Simulation summary

We ran r2SCAN on IrSrBa₄ in C2/c and found that its total ms (with SOC) is 0.56 μB per formula unit.

When MgFe2O4 in Cmcm (at 300 K) is calculated with r²SCAN+U, the lattice heat conductivity is 5.0 W/m-K, the κL (isotopically pure) is 5.0 W/m-K, the polycrystalline lattice thermal conductivity (100 nm grain size) is 4.0 W/m-K, the thermal diffusivity α (lattice only) is 1.5 mm²/s, the ρc_v is 3.30 MJ/(m³ K) and the anharmonic linewidth/frequency (heat-capacity-weighted, %) is 5.7.